TiNiC [P-62m]
functional: r²SCAN
E_above_hull: 233 meV per atom
crystal binding energy relative to isolated atoms: 6.07 eV atom⁻¹
electronic DOS g(E<sub>F</sub>): 0.23 per eV per atom
unrenormalised electronic heat capacity coefficient: 1.59 mJ/(mol K²)
volumetric mass density: 6.82 g/cc

Nb2P [Pmma]
functional: r²SCAN
E_above_hull: 0.0 meV per atom
crystal binding energy relative to isolated atoms: 6.35 eV atom⁻¹
electronic DOS g(E<sub>F</sub>): 0.41 per eV per atom
unrenormalised electronic heat capacity coefficient: 2.88 mJ/(mol K²)
volumetric mass density: 7.51 g/cc

YRhAl [P-62m]
functional: r²SCAN
E_above_hull: 37 meV per atom
crystal binding energy relative to isolated atoms: 5.30 eV atom⁻¹
electronic DOS g(E<sub>F</sub>): 0.64 per eV per atom
unrenormalised electronic heat capacity coefficient: 4.53 mJ/(mol K²)
volumetric mass density: 6.35 g/cc

MgRh6SiAs3 [P-6m2]
functional: r²SCAN
E_above_hull: 0.0 meV per atom
crystal binding energy relative to isolated atoms: 5.01 eV atom⁻¹
electronic DOS g(E<sub>F</sub>): 0.43 per eV per atom
unrenormalised electronic heat capacity coefficient: 11.1 mJ/(mol K²)
volumetric mass density: 9.11 g/cc

NbTi<sub>2</sub>Zr [#123]
functional: r²SCAN
E_above_hull: 39 meV per atom
crystal binding energy relative to isolated atoms: 5.33 eV atom⁻¹
electronic DOS g(E<sub>F</sub>): 0.97 per eV per atom
unrenormalised electronic heat capacity coefficient: 9.12 mJ/(mol K²)
volumetric mass density: 6.02 g/cc

Mg4AgAu [C2/m]
functional: r²SCAN
E_above_hull: 62 meV per atom
crystal binding energy relative to isolated atoms: 2.49 eV atom⁻¹
electronic DOS g(E<sub>F</sub>): 0.27 per eV per atom
unrenormalised electronic heat capacity coefficient: 3.78 mJ/(mol K²)
volumetric mass density: 5.87 g/cc
ΔH<sub>f</sub> (incl. SOC): -0.304 eV atom⁻¹

La2CoO5 [Pnma]
functional: r2SCAN+U
E_above_hull: 94 meV per atom
electronic DOS g(E<sub>F</sub>): 0.22 per eV per atom
unrenormalised electronic heat capacity coefficient: 4.16 mJ/(mol K²)
volumetric mass density: 5.75 g/cc

Sc6SnSi2 [Immm]
functional: r²SCAN
E_above_hull: 51 meV per atom
crystal binding energy relative to isolated atoms: 4.74 eV atom⁻¹
electronic DOS g(E<sub>F</sub>): 0.64 per eV per atom
unrenormalised electronic heat capacity coefficient: 13.59 mJ/(mol K²)
volumetric mass density: 3.86 g/cc
ΔH<sub>f</sub> (incl. SOC): -0.654 eV atom⁻¹